First-principles data

pyrochlore Lu2Sn2O7, substitutional Ce impurity at the Lu site (Ce_Lu), at the defect's most favorable μ limit by r2SCAN with HSE06 band edges (remark: further charges may be stable) -> formation energy with Fermi level at valence band top (charge +1) -2.62 eV, formation energy with Fermi level at valence band top (charge 0) 0.17 eV, formation energy with Fermi level at valence band top (charge -2) 9.36 eV
ZrPtAl (P-62m), (10-10) surface, ending in Zr over Pt by r²SCAN -> work function 3.69 eV
BiSc3Te2 (I4/mmm) by r2SCAN+rVV10 -> energy of formation -1.16 eV/atom
BiHg4S2Cl5 (P2_1) by r2SCAN+rVV10 -> gap slope with pressure -5.4 meV/GPa, theoretical gap slope with log volume 0.13 eV, hydrostatic bulk modulus 23.9 GPa
K3Cr11S18 (C2/m), at 600 K by r²SCAN -> frequency below which heat is carried (50%) 83 cm-1, frequency below which heat is carried (90%) 191 cm-1
L12 PtAu3 (Pm-3m), (221) surface by r²SCAN -> surface energy 1.19 J/m2
Ta2MnPt9 (P4/mmm) by GGA-PBEsol -> lowest optical phonon at the zone centre (negative if imaginary) 64.01 cm⁻¹
C7H11NNiO8 (P-1) by r2SCAN+U+rVV10 -> volume 8.9 Å³/atom
LaMg2TaN4 (Pmn2_1), mobile electrons by HSE06+SOC -> highest power factor over relaxation time (with a coefficient of at least 100 microvolt per K, 900 K) 15 ×10¹⁰ W/(m K² s)
YRe4Si2 (P4_2/mnm) by r²SCAN -> density 13.23 g/cm³, energy above competing phases -114 meV/atom, cohesive energy 6.75 eV/atom, states at Fermi level 0.49 per eV per atom
LT-TiPtGe, -1% [001] uniaxial strain by PET-OMat-S (machine-learned potential) -> lowest optical phonon at the zone centre (negative if imaginary) 189.8 cm⁻¹
Rb2Cu2NiF6 (C2/m) by r2SCAN+U -> Neel temperature 8.8 K, mean field temperature 12 K, Curie Weiss temperature -12 K, magnon bandwidth 3.1 meV, fastest magnon speed 2.2 km/s, slowest magnon speed 1.3 km/s
Zr3Ru2Cu (Cmmm) by MS-B86bl (remark: doubtful: it includes the strain energy of another functional's geometry) -> energy of formation -0.49 eV/atom
Hf4ZnGeC2 (P-6m2) by r²SCAN -> wavelength (dip in reflectance) 700 nm, reflectance (dip in reflectance) 45 %
BaHgBe2F8 (C2/m) by r²SCAN -> volume 14.3 Å³/atom
K4Ni3O6 (P1) by r2SCAN+U -> elastic constant (C11) 60.3 GPa, elastic constant (C12) 39.6 GPa, elastic constant (C13) 21.1 GPa, elastic constant (C22) 70.8 GPa, elastic constant (C23) 12.7 GPa, elastic constant (C33) 102 GPa